First-principles data

layered LiCoO2 / r²SCAN+U / energy above the hull (EAH): 0.0 meV/atom / crystal density: 5.10 g cm⁻³ [experiment: density = 5.1 g/cm³ (α-NaFeO2 type, theoretical (X-ray) density)]
CsAgThSe3 in Cmcm / r²SCAN+rVV10 / energy above the hull (EAH): 0.0 meV/atom / atomization energy per atom: 4.61 eV atom⁻¹ / crystal density: 6.31 g cm⁻³ / formation energy per atom including spin-orbit coupling: -1.546 eV atom⁻¹
SrGd2F8 (strontium gadolinium fluoride) in C2/m / r2SCAN / energy above the hull (EAH): 26 meV/atom / atomization energy per atom: 5.87 eV atom⁻¹ / crystal density: 6.10 g cm⁻³
C8H20N10Ni in P21/c / r²SCAN+rVV10 / energy above the hull (EAH): 80 meV/atom / atomization energy per atom: 4.32 eV atom⁻¹ / crystal density: 1.69 g cm⁻³
monoclinic NaSbS2 in C2/c / r2SCAN / energy above the hull (EAH): 0.0 meV/atom / atomization energy per atom: 3.19 eV atom⁻¹ / crystal density: 3.56 g cm⁻³ / formation energy per atom including spin-orbit coupling: -0.802 eV atom⁻¹ [experiment: NaSbS2 (β, NaCl type, high-temperature modification, Fm-3m): density = 3.6 g/cm³ (X-ray density)]
Rb4Th2(P2Se6)3 in P-1 / r²SCAN+rVV10 / energy above the hull (EAH): 0.0 meV/atom / atomization energy per atom: 3.77 eV atom⁻¹ / crystal density: 4.64 g cm⁻³ / formation energy per atom including spin-orbit coupling: -0.899 eV atom⁻¹
CuCdCr4O8 in I-4m2 / r²SCAN+U / energy above the hull (EAH): 16 meV/atom / crystal density: 5.61 g cm⁻³
CsWBr6 (cesium tungsten bromide) in C2/c / r²SCAN+U+rVV10 / energy above the hull (EAH): 3 meV/atom / crystal density: 5.13 g cm⁻³
C16H14N4NiO6S4 in P-1 / r²SCAN+rVV10 / energy above the hull (EAH): 201 meV/atom / atomization energy per atom: 4.97 eV atom⁻¹ / crystal density: 1.90 g cm⁻³
tetragonal CsAuCl3 perovskite in I4/mmm / r²SCAN+rVV10 / energy above the hull (EAH): 0.0 meV/atom / atomization energy per atom: 3.03 eV atom⁻¹ / crystal density: 4.98 g cm⁻³ / formation energy per atom including spin-orbit coupling: -1.320 eV atom⁻¹
YBeF5 (yttrium beryllium fluoride) in C2/c / r2SCAN / energy above the hull (EAH): 71 meV/atom / atomization energy per atom: 5.75 eV atom⁻¹ / crystal density: 2.99 g cm⁻³
ferroelectric BaAl2O4 / r2SCAN / energy above the hull (EAH): 0.0 meV/atom / atomization energy per atom: 6.27 eV atom⁻¹ / crystal density: 4.07 g cm⁻³
CsInF4·2H2O in C2/c / r2SCAN / energy above the hull (EAH): 0.0 meV/atom / atomization energy per atom: 3.81 eV atom⁻¹ / crystal density: 3.71 g cm⁻³
KAgInF6 (potassium silver indium fluoride) in C2 / r2SCAN / energy above the hull (EAH): 52 meV/atom / atomization energy per atom: 3.62 eV atom⁻¹ / crystal density: 3.91 g cm⁻³
SrFeIrO6 in P312 / r²SCAN+U / energy above the hull (EAH): 46 meV/atom / crystal density: 5.85 g cm⁻³ / formation energy per atom including spin-orbit coupling: -1.590 eV atom⁻¹
C14H13BN6ORuS in P-1 / r²SCAN+rVV10 / energy above the hull (EAH): 294 meV/atom / atomization energy per atom: 5.08 eV atom⁻¹ / crystal density: 1.79 g cm⁻³